Formula  Space group  System  Functional  Volume at 300 K from SCPH with a machine-learned potential [Å3/atom]  Vibrational entropy at 300 K from SCPH with a machine-learning potential [J/(mol K)]
AgSe2  Pnnm  temperature: 300  PET-MAD, anharmonic (SCPH), at 300 K, on a structure that the potential relaxed and DFT didn't  23.85  129.0